Calculated properties

When Cs₂Zn₂Si₈O₁₉ [C2] is calculated with r2SCAN shifted to the HSE06 gap, the static index of refraction (electronic only) is 1.58, the clamped-ion dielectric permittivity ε(∞) is 2.51, the refractive index at a wavelength of 589 nm is 1.59, the optical birefringence (λ → ∞) is 0.011, the birefringence at a wavelength of 589 nm is 0.011 and the Abbe number is 75.